DFT results

| Compound | Symmetry | Functional | Mean spins with what they induce (Eu) [μB] | Mean spins with what they induce (Fe) [μB] |
|---|---|---|---|---|
| EuFe2P2 | I4/mmm | r²SCAN+U | 7.05 | 2.27 |